Computed values

When MoCrCoIr intermetallic [Pmmm] is calculated with r2SCAN + spin-orbit coupling, the magnetic anisotropy constant is 11.3 MJ/m³, the magnetic anisotropy energy is 1.9 meV per magnetic atom and the spin magnetisation is 0.13 T.
When YMg2Co9 intermetallic [R-3m] is calculated with r2SCAN + spin-orbit coupling, the magnetic anisotropy constant is 2.34 MJ/m³, the magnetic anisotropy energy is 0.26 meV per magnetic atom, the magnetic anisotropy field is 5.7 T, the magnetic hardness parameter is 1.68, the bound on the energy product is 208 kJ/m³ and the spin magnetisation is 1.02 T.
When MnCuAu2 intermetallic [Pmmn] is calculated with r2SCAN + spin-orbit coupling, the magnetic anisotropy constant is 1.04 MJ/m³, the magnetic anisotropy energy is 0.40 meV per magnetic atom, the magnetic anisotropy field is 3.2 T, the magnetic hardness parameter is 1.38, the bound on the energy product is 136 kJ/m³ and the spin magnetisation is 0.83 T.
When vanadium chromium manganese boride (V2CrMn5B2) [P4/mbm] is calculated with r2SCAN + spin-orbit coupling, the magnetic anisotropy constant is 1.43 MJ/m³, the magnetic anisotropy energy is 0.12 meV per magnetic atom, the magnetic anisotropy field is 6.2 T, the magnetic hardness parameter is 2.33, the bound on the energy product is 66 kJ/m³ and the spin magnetisation is 0.58 T.
When manganese gallium oxide (Mn3Ga2O8) [C2/m] is calculated with r2SCAN + spin-orbit coupling, the magnetic anisotropy constant is 1.53 MJ/m³ and the magnetic anisotropy energy is 0.45 meV per magnetic atom.
We ran r2SCAN + spin-orbit coupling on ZrCoIrAl intermetallic [F-43m] and found that its magnetic anisotropy constant is -1.73 MJ/m³ and its magnetic anisotropy energy is -0.65 meV per magnetic atom.
When Fe5Co3 intermetallic [P4/mmm] is calculated with r2SCAN + spin-orbit coupling, the magnetic anisotropy constant is 0.23 MJ/m³, the magnetic anisotropy energy is 0.016 meV per magnetic atom, the magnetic anisotropy field is 0.23 T, the magnetic hardness parameter is 0.22, the bound on the energy product is 410 kJ/m³ and the spin magnetisation is 2.45 T.
We ran r2SCAN + spin-orbit coupling on Y3VPt12 intermetallic [P4/mmm] and found that its magnetic anisotropy constant is 2.03 MJ/m³ and its magnetic anisotropy energy is 3.4 meV per magnetic atom.
We ran r2SCAN + spin-orbit coupling on Mn4ZnC2P [P-6m2] and found that its magnetic anisotropy constant is -1.13 MJ/m³, its magnetic anisotropy energy is -0.15 meV per magnetic atom and its spin magnetisation is 0.10 T.
When FePd2Pt3 intermetallic [Cmmm] is calculated with r2SCAN + spin-orbit coupling, the magnetic anisotropy constant is 5.33 MJ/m³, the magnetic anisotropy energy is 2.9 meV per magnetic atom, the magnetic anisotropy field is 20 T, the magnetic hardness parameter is 3.84, the bound on the energy product is 90 kJ/m³ and the spin magnetisation is 0.67 T.
When barium silver chromium sulfide (BaAg2CrS4) [I-42m] is calculated with r2SCAN + spin-orbit coupling, the magnetic anisotropy constant is 0.041 MJ/m³ and the magnetic anisotropy energy is 0.047 meV per magnetic atom.
When Cr2Rh6Pd [C2/m] is calculated with r2SCAN + spin-orbit coupling, the magnetic anisotropy constant is 0.81 MJ/m³, the magnetic anisotropy energy is 0.32 meV per magnetic atom, the magnetic anisotropy field is 8.1 T, the magnetic hardness parameter is 4.01, the bound on the energy product is 13 kJ/m³ and the spin magnetisation is 0.25 T.
When lanthanum platinum oxide (La6PtO12) [R-3] is calculated with r2SCAN + spin-orbit coupling, the magnetic anisotropy constant is 2.12 MJ/m³, the magnetic anisotropy energy is 4.0 meV per magnetic atom and the spin magnetisation is 0.08 T.
When zirconium manganese carbide (Zr2Mn2C3) [C2/m] is calculated with r2SCAN + spin-orbit coupling, the magnetic anisotropy constant is 0.36 MJ/m³ and the magnetic anisotropy energy is 0.097 meV per magnetic atom.
We ran r2SCAN + spin-orbit coupling on Hf3Co4Zn intermetallic [R-3m] and found that its magnetic anisotropy constant is 0.68 MJ/m³, its magnetic anisotropy energy is 0.12 meV per magnetic atom, its magnetic anisotropy field is 8.1 T, its magnetic hardness parameter is 4.39, its bound on the energy product is 9 kJ/m³ and its spin magnetisation is 0.21 T.
We ran r2SCAN + spin-orbit coupling on RhPt5 intermetallic [C2/m] and found that its magnetic anisotropy constant is 2.86 MJ/m³, its magnetic anisotropy energy is 1.6 meV per magnetic atom, its magnetic anisotropy field is 19 T, its magnetic hardness parameter is 4.89, its bound on the energy product is 30 kJ/m³ and its spin magnetisation is 0.39 T.
We ran r2SCAN + spin-orbit coupling on magnesium vanadium oxide (MgV5O10) [P1] and found that its magnetic anisotropy constant is 0.063 MJ/m³, its magnetic anisotropy energy is 0.014 meV per magnetic atom and its spin magnetisation is 0.47 T.
When CsScVBr6 [P312] is calculated with r2SCAN + spin-orbit coupling, the magnetic anisotropy constant is 0.0074 MJ/m³, the magnetic anisotropy energy is 0.015 meV per magnetic atom and the spin magnetisation is 0.11 T.
When Ni8Pt intermetallic [I4/mmm] is calculated with r2SCAN + spin-orbit coupling, the magnetic anisotropy constant is -0.97 MJ/m³, the magnetic anisotropy energy is -0.076 meV per magnetic atom and the spin magnetisation is 0.73 T.
When ordered CoIn0.2Ga0.8 [P4/mmm] is calculated with r2SCAN + spin-orbit coupling, the magnetic anisotropy constant is 0.43 MJ/m³ and the magnetic anisotropy energy is 0.067 meV per magnetic atom.
When CrNi14Rh intermetallic [Amm2] is calculated with r2SCAN + spin-orbit coupling, the magnetic anisotropy constant is 0.29 MJ/m³, the magnetic anisotropy energy is 0.021 meV per magnetic atom, the magnetic anisotropy field is 0.85 T, the magnetic hardness parameter is 0.70, the bound on the energy product is 150 kJ/m³ and the spin magnetisation is 0.87 T.
When strontium calcium manganese chloride (SrCa2MnCl8) [P2/m] is calculated with r2SCAN + spin-orbit coupling, the magnetic anisotropy constant is 0.0034 MJ/m³, the magnetic anisotropy energy is 0.0068 meV per magnetic atom and the spin magnetisation is 0.18 T.
We ran r2SCAN + spin-orbit coupling on nickel cobalt selenide (Ni2CoSe4) [C2/m] and found that its magnetic anisotropy constant is 0.46 MJ/m³ and its magnetic anisotropy energy is 0.11 meV per magnetic atom.
We ran r2SCAN + spin-orbit coupling on francium manganese phosphide (FrMnP) [P4/nmm] and found that its magnetic anisotropy constant is 0.57 MJ/m³ and its magnetic anisotropy energy is 0.30 meV per magnetic atom.
When barium manganese chromium oxide (BaMnCr2O8) [P-3m1] is calculated with r2SCAN + spin-orbit coupling, the magnetic anisotropy constant is -0.067 MJ/m³, the magnetic anisotropy energy is -0.079 meV per magnetic atom and the spin magnetisation is 0.31 T.
When manganese nickel palladium nitride (MnNi2PdN) [P4/mmm] is calculated with r2SCAN + spin-orbit coupling, the magnetic anisotropy constant is -2.75 MJ/m³, the magnetic anisotropy energy is -0.32 meV per magnetic atom and the spin magnetisation is 1.03 T.
When MnRh4CuIn2 [P4/mmm] is calculated with r2SCAN + spin-orbit coupling, the magnetic anisotropy constant is 0.19 MJ/m³.
We ran r2SCAN + spin-orbit coupling on Co2Pd3Pt intermetallic [C2/m] and found that its magnetic anisotropy constant is 4.12 MJ/m³, its magnetic anisotropy field is 13 T, its magnetic hardness parameter is 2.94, its bound on the energy product is 119 kJ/m³ and its spin magnetisation is 0.77 T.
When Hf3Zr3MnBi2 intermetallic [P-62m] is calculated with r2SCAN + spin-orbit coupling, the magnetic anisotropy constant is 1.01 MJ/m³ and the magnetic anisotropy energy is 1.3 meV per magnetic atom.
When magnesium manganese oxide (Mg2MnO3) [Immm] is calculated with r2SCAN + spin-orbit coupling, the magnetic anisotropy constant is 0.019 MJ/m³ and the magnetic anisotropy energy is 0.0069 meV per magnetic atom.
We ran r2SCAN + spin-orbit coupling on Ca2FeRhSn4 intermetallic [Amm2] and found that its magnetic anisotropy constant is 0.16 MJ/m³, its magnetic anisotropy energy is 0.18 meV per magnetic atom and its spin magnetisation is 0.15 T.
When ordered ZrFeIrGa0.5Al0.5 [P-4m2] is calculated with r2SCAN + spin-orbit coupling, the magnetic anisotropy constant is -3.42 MJ/m³ and the magnetic anisotropy energy is -1.3 meV per magnetic atom.